Compound & Symmetry & Functional & Result \\
\hline
Ga1 N1 O1 Zn1 & P3m1, no. 156 & r2SCAN & unit cell volume (8 atoms) 92.64 Å³ \\
Au6 Ba1 Sr2 & P6/mmm, no. 191 & r2SCAN & conventional cell volume 238.8 Å³; number of formula units Z 1 \\